Simulation summary

Calculations on Pd$_6$Si in Cmcm, No. 63 with r²SCAN yield a mean ε2 of the transitions between bands from 800 to 2500 nm of 49.3, a mean absorption of a small sphere in water from 700 to 1350 nm of 4.2 μm² per μm³ and a mean absorption of a small sphere in water from 400 to 700 nm of 16.2 μm² per μm³.

With GGA-PBEsol, we obtain for a neutral Sb vacancy in CrPt6Sb in P4/mmm (32-atom cell) a mean outward shift of the defect site's first shell of neighbours of -0.062 Å and a largest shift of a host atom of 0.105 Å.

With r²SCAN, we obtain for BiAuPt in F$\bar{4}$3m, No. 216 a wavelength (dip in reflectance) of 610 nm and a reflectance (dip in reflectance) of 50 %.

With LDA, we obtain for ScSbSe$_3$ in R3m, No. 160 a mean electron effective mass of 0.67 electron masses.

Calculations on ScMnGa5 in P4/mmm with r²SCAN yield a mean Bader charge (Sc) of 1.44 e, a mean Bader charge (Mn) of 0.15 e and a mean Bader charge (Ga) of -0.32 e.

Calculations on Bi$_2$Sn$_2$Au$_3$ in C2/m, No. 12 with r²SCAN yield a density of states within about 0.2 eV of the Fermi level of 0.364 states/eV per atom.

Calculations on thiospinel V$_2$CuS$_4$ with HSE yield a calculated band gap of 0.00 eV. Experiment gives it a band gap of 0 eV (spinel, a metal, no gap).

With r²SCAN, we obtain for AgSF in P-1 a mean Bader charge (Ag) of 0.79 e, a mean Bader charge (S) of -0.04 e and a mean Bader charge (F) of -0.76 e.